Calculated properties

Within HSE06 + SOC, Y2ScIn3Te6 (space group C2/m) is found to have a Seebeck coeff. (intrinsic, 3rd most conductive direction, 300 K) of -23 μV/K, a Seebeck coeff. (intrinsic, 3rd most conductive direction, 600 K) of -27 μV/K and a Seebeck coeff. (intrinsic, 3rd most conductive direction, 900 K) of -24 μV/K.
Within r2SCAN + SOC, stage-1 RbC8 (remark: The undoped crystal's own electrons and holes change the coefficient by 10 μV/K or more up to 10²¹ per cm³ at 300 K, up to 10²¹ at 600 K and up to 10²¹ at 900 K, and the second set's often at heavier doping and lower temperature too. Those values, of which some even have their sign reversed, hang on the overlap, and on giving electrons and holes the same relaxation time. r2SCAN can close a real gap. HSE06 gives these bands no gap) is found to have an intrinsic Seebeck coefficient along the a axis at 300 K of -7 μV/K, an intrinsic Seebeck coefficient along the a axis at 600 K of -14 μV/K, an intrinsic Seebeck coefficient along the a axis at 900 K of -22 μV/K, a Seebeck coefficient S_b of the undoped material at 600 K of -13 μV/K and a Seebeck coefficient S_b of the undoped material at 900 K of -20 μV/K.
Within HSE06 + SOC, ZnBeGe2As4 (space group I-42m) is found to have an intrinsic Seebeck coefficient along the a axis at 300 K of -249 μV/K, an intrinsic Seebeck coefficient along the a axis at 600 K of -185 μV/K, an intrinsic Seebeck coefficient along the a axis at 900 K of -138 μV/K, a thermoelectric power of the undoped crystal parallel to the c axis at 300 K of -346 μV/K, a thermoelectric power of the undoped crystal parallel to the c axis at 600 K of -187 μV/K and a thermoelectric power of the undoped crystal parallel to the c axis at 900 K of -120 μV/K.
Within HSE06 + SOC, Pt4BaAs6 (space group C2/c) is found to have a Seebeck coefficient along the maximum-conductivity direction at zero doping and T = 300 K of -650 μV/K, a Seebeck coefficient along the maximum-conductivity direction at zero doping and T = 600 K of -357 μV/K and a Seebeck coefficient along the maximum-conductivity direction at zero doping and T = 900 K of -264 μV/K.
Mg2Ba2As3 (space group C2/m) was studied in r2SCAN + SOC (remark: The undoped crystal's own electrons and holes change the coefficient by 10 μV/K or more up to 10¹⁸ per cm³ at 600 K and up to 10¹⁹ at 900 K, and the second set's often at heavier doping and lower temperature too. Those values hang on the gap, and on giving electrons and holes the same relaxation time. r2SCAN usually makes a gap too narrow), where its Seebeck coefficient along the maximum-conductivity direction at zero doping and T = 300 K equals -25 μV/K, its Seebeck coefficient along the maximum-conductivity direction at zero doping and T = 600 K equals -21 μV/K, its Seebeck coefficient along the maximum-conductivity direction at zero doping and T = 900 K equals -12 μV/K, its intrinsic S at T = 300 K along the principal axis with the second-largest σ equals -354 μV/K and its intrinsic S at T = 600 K along the principal axis with the second-largest σ equals -152 μV/K.
CuP2 (space group P2_1/c) was studied in r2SCAN + SOC (remark: The undoped crystal's own electrons and holes change the coefficient by 10 μV/K or more up to 10¹⁸ per cm³ at 900 K, and the second set's often at heavier doping and lower temperature too. Those values hang on the gap, and on giving electrons and holes the same relaxation time. r2SCAN usually makes a gap too narrow. HSE06 gives these bands a gap of 1.52 eV), where its Seebeck coefficient at zero doping and T = 600 K equals 162 μV/K and its Seebeck coefficient at zero doping and T = 900 K equals 110 μV/K.
Within r2SCAN + SOC, BeAs2 (space group C2/c) (remark: The undoped crystal's own electrons and holes change the coefficient by 10 μV/K or more up to 10¹⁸ per cm³ at 600 K and up to 10¹⁹ at 900 K, and the second set's often at heavier doping and lower temperature too. Those values hang on the gap, and on giving electrons and holes the same relaxation time. r2SCAN usually makes a gap too narrow. HSE06 gives these bands a gap of 0.92 eV) is found to have a Seebeck coeff. (intrinsic, 3rd most conductive direction, 300 K) of 6 μV/K, a Seebeck coeff. (intrinsic, 3rd most conductive direction, 600 K) of 18 μV/K and a Seebeck coeff. (intrinsic, 3rd most conductive direction, 900 K) of 45 μV/K.
ordered In0.125Ga0.875As (space group F-43m) was studied in HSE06 + SOC, where its Seebeck coefficient at zero doping and T = 600 K equals -600 μV/K and its Seebeck coefficient at zero doping and T = 900 K equals -380 μV/K.
Within r2SCAN + SOC, BaSrMgAsP (space group Cmc21) is found to have an intrinsic Seebeck coefficient along the a axis at 600 K of -776 μV/K, an intrinsic Seebeck coefficient along the a axis at 900 K of -540 μV/K, a Seebeck coefficient S_b of the undoped material at 900 K of -190 μV/K, a thermoelectric power of the undoped crystal parallel to the c axis at 600 K of 189 μV/K and a thermoelectric power of the undoped crystal parallel to the c axis at 900 K of 64 μV/K.
löllingite-type RuAs2 was studied in r2SCAN + SOC (remark: The undoped crystal's own electrons and holes change the coefficient by 10 μV/K or more up to 10¹⁸ per cm³ at 600 K and up to 10²⁰ at 900 K, and the second set's often at heavier doping and lower temperature too. Those values hang on the gap, and on giving electrons and holes the same relaxation time. r2SCAN usually makes a gap too narrow. HSE06 gives these bands a gap of 0.97 eV), where its intrinsic Seebeck coefficient along the a axis at 300 K equals 144 μV/K, its intrinsic Seebeck coefficient along the a axis at 600 K equals 28 μV/K, its intrinsic Seebeck coefficient along the a axis at 900 K equals -18 μV/K, its Seebeck coefficient S_b of the undoped material at 300 K equals 734 μV/K, its Seebeck coefficient S_b of the undoped material at 600 K equals 353 μV/K and its Seebeck coefficient S_b of the undoped material at 900 K equals 220 μV/K.
CuHoGe (space group P6_3/mmc) was studied in r2SCAN + SOC (remark: The undoped crystal's own electrons and holes change the coefficient by 10 μV/K or more up to 10²¹ per cm³ at 300 K, up to 10²¹ at 600 K and up to 10²¹ at 900 K, and the second set's often at heavier doping and lower temperature too. Those values, of which some even have their sign reversed, hang on the overlap, and on giving electrons and holes the same relaxation time. r2SCAN can close a real gap. In the DFT code and without spin-orbit coupling, HSE06 gives these bands no gap), where its intrinsic Seebeck coefficient along the a axis at 300 K equals -15 μV/K, its intrinsic Seebeck coefficient along the a axis at 600 K equals -26 μV/K, its intrinsic Seebeck coefficient along the a axis at 900 K equals -31 μV/K, its thermoelectric power of the undoped crystal parallel to the c axis at 300 K equals -5 μV/K, its thermoelectric power of the undoped crystal parallel to the c axis at 600 K equals -22 μV/K and its thermoelectric power of the undoped crystal parallel to the c axis at 900 K equals -41 μV/K.
Nb3CuO8 (space group P2_1/c) was studied in HSE06 + SOC, where its Seebeck coefficient at zero doping and T = 900 K equals -458 μV/K.
Within r2SCAN + SOC, IrAsSe (space group Pca2_1) is found to have a Seebeck coefficient at zero doping and T = 900 K of -181 μV/K.
MgSb4Te7 (space group P-3m1) was studied in HSE06 + SOC, where its intrinsic Seebeck coefficient along the a axis at 300 K equals -55 μV/K, its intrinsic Seebeck coefficient along the a axis at 600 K equals -73 μV/K and its intrinsic Seebeck coefficient along the a axis at 900 K equals -57 μV/K.
Within r2SCAN + SOC, ordered CuTe0.5Se1.5 (space group Cc) (remark: The undoped crystal's own electrons and holes change the coefficient by 10 μV/K or more up to 10¹⁹ per cm³ at 600 K and up to 10²⁰ at 900 K, and the second set's often at heavier doping and lower temperature too. Those values hang on the gap, and on giving electrons and holes the same relaxation time. r2SCAN usually makes a gap too narrow. HSE06 gives these bands a gap of 0.97 eV) is found to have a Seebeck coefficient at zero doping and T = 300 K of -217 μV/K, a Seebeck coefficient at zero doping and T = 600 K of -70 μV/K and a Seebeck coefficient at zero doping and T = 900 K of -6 μV/K.
Within r2SCAN + SOC, Hg2AgBSe4 (space group I-4) (remark: The undoped crystal's own electrons and holes change the coefficient by 10 μV/K or more up to 10¹⁸ per cm³ at 300 K, up to 10¹⁹ at 600 K and up to 10²⁰ at 900 K, and the second set's often at heavier doping and lower temperature too. Those values, of which some even have their sign reversed, hang on the gap, and on giving electrons and holes the same relaxation time. r2SCAN usually makes a gap too narrow. HSE06 gives these bands a gap of 0.59 eV) is found to have a Seebeck coefficient at zero doping and T = 300 K of -146 μV/K, a Seebeck coefficient at zero doping and T = 600 K of -98 μV/K and a Seebeck coefficient at zero doping and T = 900 K of -83 μV/K.
Within r2SCAN + SOC, MgCa2As2 (space group Cmc2_1) is found to have a Seebeck coefficient at zero doping and T = 900 K of -403 μV/K.
Within r2SCAN + SOC, AuRbI3 (space group C2/m) (remark: The undoped crystal's own electrons and holes change the coefficient by 10 μV/K or more up to 10¹⁹ per cm³ at 600 K and up to 10²⁰ at 900 K, and the second set's often at heavier doping and lower temperature too. Those values, of which some even have their sign reversed, hang on the gap, and on giving electrons and holes the same relaxation time. r2SCAN usually makes a gap too narrow. HSE06 gives these bands a gap of 0.79 eV) is found to have a Seebeck coefficient at zero doping and T = 300 K of -295 μV/K, a Seebeck coefficient at zero doping and T = 600 K of -230 μV/K and a Seebeck coefficient at zero doping and T = 900 K of -198 μV/K.
NiSrC2 (space group Amm2) was studied in r2SCAN + SOC (remark: The undoped crystal's own electrons and holes change the coefficient by 10 μV/K or more up to 10¹⁹ per cm³ at 300 K, up to 10²⁰ at 600 K and up to 10²¹ at 900 K, and the second set's often at heavier doping and lower temperature too. Those values, of which some even have their sign reversed, hang on the gap, and on giving electrons and holes the same relaxation time. r2SCAN usually makes a gap too narrow. HSE06 gives these bands a gap of 0.51 eV), where its Seebeck coefficient at zero doping and T = 300 K equals -35 μV/K, its Seebeck coefficient at zero doping and T = 600 K equals -41 μV/K and its Seebeck coefficient at zero doping and T = 900 K equals -41 μV/K.
Within r2SCAN + SOC, Sn2Cd2SbAs3 (space group C2) (remark: The undoped crystal's own electrons and holes change the coefficient by 10 μV/K or more up to 10¹⁹ per cm³ at 300 K, up to 10¹⁹ at 600 K and up to 10²⁰ at 900 K, and the second set's often at heavier doping and lower temperature too. Those values, of which some even have their sign reversed, hang on the gap, and on giving electrons and holes the same relaxation time. r2SCAN usually makes a gap too narrow. HSE06 gives these bands a gap of 0.11 eV) is found to have a Seebeck coefficient at zero doping and T = 300 K of -76 μV/K, a Seebeck coefficient at zero doping and T = 600 K of -60 μV/K and a Seebeck coefficient at zero doping and T = 900 K of -56 μV/K.
Within r2SCAN + SOC, Zr6O11 (space group Pmm2) (remark: The undoped crystal's own electrons and holes change the coefficient by 10 μV/K or more up to 10¹⁸ per cm³ at 600 K and up to 10¹⁹ at 900 K, and the second set's often at heavier doping and lower temperature too. Those values hang on the gap, and on giving electrons and holes the same relaxation time. r2SCAN usually makes a gap too narrow. HSE06 gives these bands a gap of 1.15 eV) is found to have an intrinsic Seebeck coefficient along the a axis at 600 K of 121 μV/K, an intrinsic Seebeck coefficient along the a axis at 900 K of 35 μV/K, a Seebeck coefficient S_b of the undoped material at 600 K of -194 μV/K, a Seebeck coefficient S_b of the undoped material at 900 K of -75 μV/K, a thermoelectric power of the undoped crystal parallel to the c axis at 600 K of 682 μV/K and a thermoelectric power of the undoped crystal parallel to the c axis at 900 K of 369 μV/K.
Within HSE06 + SOC, ZnCdGe2P4 (space group I-4) is found to have an intrinsic Seebeck coefficient along the a axis at 900 K of -295 μV/K.
Within HSE06 + SOC, GaLa5Te8 (space group I-4) is found to have a Seebeck coefficient at zero doping and T = 900 K of -112 μV/K.
Within r2SCAN + SOC, SnSrBa (space group Pnma) (remark: The undoped crystal's own electrons and holes change the coefficient by 10 μV/K or more up to 10¹⁹ per cm³ at 600 K and up to 10²⁰ at 900 K, and the second set's often at heavier doping and lower temperature too. Those values, of which some even have their sign reversed, hang on the gap, and on giving electrons and holes the same relaxation time. r2SCAN usually makes a gap too narrow. HSE06 gives these bands a gap of 0.33 eV) is found to have a thermoelectric power of the undoped crystal parallel to the c axis at 300 K of -372 μV/K, a thermoelectric power of the undoped crystal parallel to the c axis at 600 K of -213 μV/K and a thermoelectric power of the undoped crystal parallel to the c axis at 900 K of -169 μV/K.